First-principles data

r²SCAN+rVV10 gives (In₂O₃)₀.₃₇(SnO₂)₀.₃₂₉(ZnO)₀.₁₉₂(SiO₂)₀.₁₁ glass (remark: a learned potential made the glass) a S_vib(300 K) of 2.55 k_B per atom and a zero-point energy of 66.0 meV atom⁻¹.

r2SCAN meta-GGA predicts that Au1 Mg2 Pt1 [#123] has an energy above the convex hull of 12 meV atom⁻¹, an atomisation energy per atom of 3.88 eV atom⁻¹, a DOS at the Fermi level of 0.31 per eV per atom, a γ_bare of 2.92 mJ/(mol K²), a ρ of 11.11 g/cc and a formation energy with SOC of -0.732 eV atom⁻¹.

DFT (PBEsol) gives scheelite-type LuVO₄ [#88] a mean coefficient of linear thermal expansion at T = 300 K of 6.295 ppm/K, a mean Gruneisen parameter ⟨γ⟩ (300 K) of 1.106, a constant-pressure heat capacity at 300 K of 112.38 J/(mol K) and an entropy at 298.15 K of 115.26 J/(mol K). Experimentally, LuVO4 (zircon, I41/amd) has a linear thermal expansion coefficient of 6.34 10⁻⁶/K (298 to 1273 K, average over axes, high-temperature XRD).

PBEsol+DMFT gives RuPt4Au [Amm2] a γ_el of 24.024 mJ/(mol K²).

a learned potential, quasi-harmonic to first order, at constant pressure, without any electrons' part, on a structure that the potential relaxed and DFT didn't gives Ag2 Hf1 Te3 [#12] a C_p at 300 K (MLIP) of 148.2 J/(mol K).

r2SCAN meta-GGA predicts that Co6 Ho7 Sn23 [#164] (remark: 4f levels left out) has an energy above the convex hull of 8 meV atom⁻¹, a DOS at the Fermi level of 0.26 per eV per atom, a γ_bare of 22.3 mJ/(mol K²), a ρ of 8.90 g/cc and a formation energy with SOC of -0.352 eV atom⁻¹.

r2SCAN meta-GGA gives Chevrel-phase Mo₃Se₄ an energy above the convex hull of 38 meV atom⁻¹, an atomisation energy per atom of 4.46 eV atom⁻¹, a DOS at the Fermi level of 0.51 per eV per atom, a γ_bare of 8.40 mJ/(mol K²) and a ρ of 6.46 g/cc. Experimentally, Mo3Se4 (R-3) has a Sommerfeld coefficient of 47 mJ/(mol K²) for Mo6Se8 (Chevrel, heat capacity) and a density of 6.8 g/cm³ (X-ray density from lattice parameters).

r2SCAN meta-GGA gives Al1 Ga2 Hf1 [#123] an energy above the convex hull of 67 meV atom⁻¹, an atomisation energy per atom of 4.29 eV atom⁻¹, a DOS at the Fermi level of 0.38 per eV per atom, a γ_bare of 3.56 mJ/(mol K²), a ρ of 8.57 g/cc and a formation energy with SOC of -0.377 eV atom⁻¹.